Computed values

Au4Ga3Bi3 [P3m1] by PET-OMAD-S (machine-learned potential) => energy of formation -0.10 eV per atom